First-principles data

According to MACE-MPA-0 (machine-learned potential), Cu2Fe3Al3 [Immm] has a unit cell volume (16 atoms) of 194.9 Å³ and a volume per atom of 12.18 Å³.
According to r2SCAN, TlNd(SeO$_{4}$)$_{2}$ [C2/m] has a unit-cell volume of 455.0 Å³, a number of formula units Z of 2 and a volume per atom of 18.96 Å³.
According to PBEsol, Cu2HgSnSeS3 [Cm] has a volume of the unit cell (Z = 2) of 347.9 Å³ and a volume per atom of 21.74 Å³.
At the vdW-DF3-opt2 level, Tb$_{3}$ThC$_{2}$ [R$\bar{3}$m] shows a conventional cell volume (hexagonal axes, 36 atoms) of 823.0 Å³.
According to r2SCAN, Ca$_{2}$PtSi [Amm2] has a cell volume of 196.3 Å³ and a number of formula units Z of 2.
According to r2SCAN, rhodium monosilicide (RhSi) [P2$_{1}$/c] has a cell volume V (Z = 4) of 105.5 Å³ and a volume per atom of 13.19 Å³.
At the MEAM (force field) level, Co$_{2}$Ni$_{3}$ [C2/m] shows a unit cell volume of 110.1 Å³ and a number of atoms in the cell of 10.
At the r2SCAN level, Gd$_{4}$Al$_{4}$O$_{11}$ [Pm] shows a volume of the conventional unit cell of 206.0 Å³ and a number of formula units Z of 1.
At the PET-MAD-S 1.6 (machine-learned potential) level, Al$_{2}$NP [R3m] shows a unit cell volume (hexagonal axes) of 178.7 Å³, a number of atoms in the cell of 12 and a volume per atom of 14.89 Å³.
According to PBE, Zn$_{2}$SeTe [P3m1] has a unit-cell volume of 106.2 Å³ and a number of formula units Z of 1.
According to r²SCAN+rVV10, VAu$_{7}$ [Fm$\bar{3}$m] has a unit cell volume (32 atoms) of 546.2 Å³.
According to r²SCAN+rVV10, rhombohedral S [R-3] has a volume of the unit cell (hexagonal axes, 18 atoms) of 414.7 Å³.
At the r2SCAN level, TlCd$_{2}$SbO$_{6}$ [R3] shows a cell volume V (hexagonal axes, Z = 3) of 393.3 Å³.
At the PBE level, CdZnTe2 [P3m1] shows a cell volume (4 atoms) of 130.1 Å³.
At the HSE06+D3 level, thallium cadmium trichloride (TlCdCl$_{3}$) [Pnma] shows a unit-cell volume (20 atoms) of 528.6 Å³ and a volume per atom of 26.43 Å³.
At the EAM (force field) level, Co$_{3}$Pd$_{2}$ [P4/mmm] shows a unit cell volume of 127.9 Å³ and a number of formula units Z of 2.
At the PBEsol level, ZnHfO3 [Pnma] shows a unit cell volume (Z = 4) of 223.0 Å³ and a volume per atom of 11.15 Å³.
According to r2SCAN, HfTi$_{2}$Pt$_{4}$Sb$_{4}$ [Ama2] has a cell volume of 961.2 Å³ and a number of atoms in the cell of 44.
At the PBEsol level, GeTi3O8 [Immm] shows a unit cell volume of 244.3 Å³ and a number of formula units Z of 2.
At the PBE level, LiRuGa$_{2}$ [Fm$\bar{3}$m] shows a cell volume (Z = 4) of 223.4 Å³ and a volume per atom of 13.96 Å³.
At the rMS-RPBEl level, WTiSi2 [Imm2] shows a cell volume V of 117.2 Å³ and a number of atoms in the cell of 8.
According to vdW-DF2, Ti$_{3}$Fe$_{2}$Ru$_{4}$Si$_{3}$ [Imm2] has a unit cell volume of 327.6 Å³, a number of atoms in the cell of 24 and a volume per atom of 13.65 Å³.
According to PBE0, diamond-cubic germanium [Fd$\bar{3}$m] has a unit cell volume (8 atoms) of 183.0 Å³.
At the r2SCAN level, ScAgW$_{2}$O$_{8}$ [I$\bar{4}$m2] shows a volume of the unit cell (Z = 2) of 332.7 Å³.
According to LDA, ZnCoTe$_{2}$ [P$\bar{4}$m2] (remark: doubtful: it relaxed to a cell whose proportions differ from the given one's by over 8%) has a unit cell volume of 83.89 Å³ and a number of formula units Z of 1.
According to SevenNet-0 (machine-learned potential), Ca2SnSe4 [Pbam] has a volume of the conventional unit cell of 377.3 Å³ and a number of formula units Z of 2.
According to r2SCAN, hexagonal tungstia [P6/mmm] has a conventional cell volume (Z = 3) of 180.8 Å³ and a volume per atom of 15.06 Å³.
At the PET-OMat-S (machine-learned potential) level, MnFeB2 [Pmc21] shows a unit cell volume of 65.65 Å³ and a number of atoms in the cell of 8.
According to r2SCAN, GaAl$_{4}$As$_{4}$Sb [Imm2] has a conventional cell volume of 481.9 Å³ and a number of atoms in the cell of 20.
At the SevenNet-l3i5 (machine-learned potential) level, TiNbO$_{4}$ [I$\bar{4}$m2] shows a unit cell volume (Z = 2) of 152.5 Å³.
According to SOGGA, HfTiTaSn [P4mm] has a unit cell volume (Z = 1) of 75.15 Å³ and a volume per atom of 18.79 Å³.
According to r²SCAN+rVV10, Zn2P [Fm-3m] has a volume of the conventional unit cell of 202.9 Å³, a number of atoms in the cell of 12 and a volume per atom of 16.91 Å³.